Calculated properties

Compound; Symmetry; Theory; Result
Pa2 S6 Sn1; C2/c, monoclinic; r2SCAN + SOC; "valence-band spin splitting 0.00 meV; k-linear spin-splitting coefficient of the valence band 0.00 eV Å; SOC-induced conduction-band spin splitting 0.00 meV; spin-splitting coefficient α for conduction electrons 0.00 eV Å"
Be2 Cu1 Ga1 S4; I4̄2m, tetragonal; r2SCAN + SOC; "valence-band spin splitting 0.00 meV; SOC-induced conduction-band spin splitting 0.00 meV"
C7H4AgNO5; P21/c; r2SCAN + SOC; "valence-band spin splitting 0.00 meV; k-linear spin-splitting coefficient of the valence band 0.00 eV Å; SOC-induced conduction-band spin splitting 0.00 meV; spin-splitting coefficient α for conduction electrons 0.00 eV Å"
Ba2 N1 O3 Pa1; Immm, orthorhombic; r2SCAN + SOC; "valence-band spin splitting 0.00 meV; k-linear spin-splitting coefficient of the valence band 0.00 eV Å; SOC-induced conduction-band spin splitting 0.00 meV; spin-splitting coefficient α for conduction electrons 0.00 eV Å"
Li2AgCuS2; Ibam; r2SCAN + SOC; "valence-band spin splitting 0.00 meV; k-linear spin-splitting coefficient of the valence band 0.00 eV Å; SOC-induced conduction-band spin splitting 0.00 meV; spin-splitting coefficient α for conduction electrons 0.00 eV Å"
TlSrBr3; P21/m; r2SCAN + SOC; "valence-band spin splitting 0.00 meV; k-linear spin-splitting coefficient of the valence band 0.00 eV Å; SOC-induced conduction-band spin splitting 0.00 meV; spin-splitting coefficient α for conduction electrons 0.00 eV Å"
C₁₅H₉N₃O₂; P1̄, triclinic; r2SCAN + SOC; "valence-band spin splitting 0.00 meV; k-linear spin-splitting coefficient of the valence band 0.00 eV Å; SOC-induced conduction-band spin splitting 0.00 meV; spin-splitting coefficient α for conduction electrons 0.00 eV Å"
Br1 F4 Tl5; C2/m, monoclinic; r2SCAN + SOC; "valence-band spin splitting 0.00 meV; k-linear spin-splitting coefficient of the valence band 0.00 eV Å; SOC-induced conduction-band spin splitting 0.00 meV; spin-splitting coefficient α for conduction electrons 0.00 eV Å"
(H₃O)Ga(H₅O₂)F₅·2H₂O; Pc, monoclinic; r2SCAN + SOC; "valence-band spin splitting 0.00 meV; SOC-induced conduction-band spin splitting 0.00 meV"
Ga1 K1 Sb4; Pnma, orthorhombic; r2SCAN + SOC; "valence-band spin splitting 0.00 meV; k-linear spin-splitting coefficient of the valence band 0.00 eV Å; SOC-induced conduction-band spin splitting 0.00 meV; spin-splitting coefficient α for conduction electrons 0.00 eV Å"
K2 La1 Sb1 Te4; P2/m, monoclinic; r2SCAN + SOC; "valence-band spin splitting 0.00 meV; k-linear spin-splitting coefficient of the valence band 0.00 eV Å; SOC-induced conduction-band spin splitting 0.00 meV; spin-splitting coefficient α for conduction electrons 0.00 eV Å"
As2 Ca1 Mg1 Sn1; Cmc2₁, orthorhombic; r2SCAN + SOC; "valence-band spin splitting 5 meV; SOC-induced conduction-band spin splitting 24 meV"
Ag1 Al1 In4 Te8; P4̄2m, tetragonal; r2SCAN + SOC; "valence-band spin splitting 0.00 meV; k-linear spin-splitting coefficient of the valence band 0.24 eV Å; SOC-induced conduction-band spin splitting 0.00 meV; spin-splitting coefficient α for conduction electrons 0.16 eV Å"
S2 Se2 Si1 Sr2; P2₁/m, monoclinic; r2SCAN + SOC; "valence-band spin splitting 0.00 meV; k-linear spin-splitting coefficient of the valence band 0.00 eV Å; SOC-induced conduction-band spin splitting 0.00 meV; spin-splitting coefficient α for conduction electrons 0.00 eV Å"
Cd1 F6 Mg1 Sn1; P312, trigonal; r2SCAN + SOC; "valence-band spin splitting 1 meV; SOC-induced conduction-band spin splitting 0.00 meV; spin-splitting coefficient α for conduction electrons 0.06 eV Å"
Na4Zr5O12; P-3m1; r2SCAN + SOC; "valence-band spin splitting 0.00 meV; k-linear spin-splitting coefficient of the valence band 0.00 eV Å; SOC-induced conduction-band spin splitting 0.00 meV; spin-splitting coefficient α for conduction electrons 0.00 eV Å"
Al1 O3 Rb3; C2/m, monoclinic; r2SCAN + SOC; "valence-band spin splitting 0.00 meV; k-linear spin-splitting coefficient of the valence band 0.00 eV Å; SOC-induced conduction-band spin splitting 0.00 meV; spin-splitting coefficient α for conduction electrons 0.00 eV Å"
F4 Ga1 Sn1; C2/m, monoclinic; r2SCAN + SOC; "valence-band spin splitting 0.00 meV; k-linear spin-splitting coefficient of the valence band 0.00 eV Å; SOC-induced conduction-band spin splitting 0.00 meV; spin-splitting coefficient α for conduction electrons 0.00 eV Å"